Simulation summary

Compound, Space group, Case, Theory, "Mean width of the phonons, as a share of their frequency, at 300 K by the Boltzmann equation in a learned potential [%]"
FeO2H, I4/m, temperature: 300, "Boltzmann equation in PET-OMat, on a structure that the potential relaxed and DFT didn't", 26.92
K9NaNi5O10, I4, temperature: 300, "Boltzmann equation in PET-OMat, on a structure that the potential relaxed and DFT didn't", 15.54